With r²SCAN, we obtain for the (100) facet of Sn₂Co₂Th (space group P4/nmm) (Sn2Co2Th-terminated, with Sn2Co2Th beneath) an E_vac − EF of 4.18 eV.

With HSE, we obtain for the (100) facet of GaSrP (space group Pnma) (10.8 Å film) (remark: doubtful: the run may have ended in a false, metastable or unconverged electronic or spin state) an E_vac − EF of 3.71 eV.

Calculations on the (11-21) surface of ScIr3B2 (space group P6/mmm) (ending in Ir over ScIr2B2) with r²SCAN yield an E_vac − EF of 5.08 eV.

With r²SCAN, we obtain for the (211) facet of AlPtTa₆ (space group Pm3̄) an E_vac − EF of 4.10 eV.